Mo2N (I41/amd), +2.4% uniaxial strain parallel to [110] | vdW-DF-cx | density of states within about 0.2 eV of the Fermi energy 0.705 states/eV per atom
α-quartz SiO2 (P3221), S_O–C_O pair | PBE0 | trap level Et − Ev (+/0) 3.97 eV
NaLa2BiO6 (P21/c) | r2SCAN | formation energy -2.54 eV atom⁻¹
RaAgTeF (P4/nmm) | r2SCAN+rVV10 | valence-band hole effective mass within the ab plane 0.44 mₑ | effective hole mass along the crystallographic c axis 46 mₑ
rhombohedral double perovskite Sr2CrOsO6, at 300 kelvin | r2SCAN+U | third-order anharmonic force in classically sampled thermal configurations as a percent of the harmonic force 15 | percent of heat-carrying phonon scattering due to four-phonon processes 18 | percentage contribution of tunneling to thermal conductivity 10
NiCo2O6 (C2/m) | r2SCAN+U+rVV10 | average Bader volume of Ni 6.7 Å³ | average Bader volume of Co 6.7 Å³ | average Bader volume of O 11.4 Å³
Hf6Sn2As (P-62m) | PET-MAD-S 1.6 (machine-learned potential) | formation energy -0.54 eV atom⁻¹
Li2MgGeCl6 (R3) | r2SCAN | computed bandgap 4.28 eV